DFT results

Crystal, Symmetry, Functional, Remark, Result
CaPdIn2, "Cmcm, No. 63", r2SCAN meta-GGA, -, net moment 0.00 μB/formula unit
Ba2GdTaO6, I4/m, r2SCAN meta-GGA, the magnetic order is undecided, magnetic moment 7.0 μB/formula unit
SrSb2Te6Se4, "C222_1, No. 20", HSEsol, -, total spin moment 0.00 μB/formula unit
TiFe2In, "P4/mmm, No. 123", HSE06 hybrid DFT, doubtful, total spin moment 3.11 μB per formula unit
SrCo3Al2, "P6/mmm, No. 191", vdW-DF-cx, another spin order may be lower, net magnetic moment 1.76 μB/formula unit
Ti4C2Bi2O, "P-3m1, No. 164", r2SCAN meta-GGA, -, magnetic moment 0.00 μB/formula unit
C6H6MnO6S, "Pnma, No. 62", r²SCAN+rVV10, -, total spin moment 0.00 μB per formula unit
InGe3C3N, "Pm, No. 6", r2SCAN meta-GGA, -, total magnetic moment 0.00 μB per formula unit
SrFe4Si2P2, "P4/nmm, No. 129", r2SCAN meta-GGA, -, net moment per formula unit 0.00 μB
CaCrGeO5, C2/c, r2SCAN meta-GGA, another spin order may be lower, total spin moment 2.0 μB per formula unit
Eu2I3Br, "Pmc2_1, No. 26", r²SCAN+rVV10, the magnetic order is undecided, total magnetic moment per formula unit 14.00 μB
Bi4CuCoO8, "P-4, No. 81", r²SCAN+U, -, M_tot per f.u. 0.00 Bohr magnetons
Pd4Au3In, "P4/mmm, No. 123", r2SCAN meta-GGA, -, total spin moment per formula unit 0.00 μB
Na4SiSe4, P42/nmc, r²SCAN+rVV10, -, total spin moment 0.00 μB per formula unit
CdCo2Mn3O8, "C2/m, No. 12", r2SCAN meta-GGA, -, magnetic moment 5.00 μB per formula unit
Na2Ag2F9, "C2/m, No. 12", r2SCAN meta-GGA, the magnetic order is undecided, magnetic moment 0.00 μB per formula unit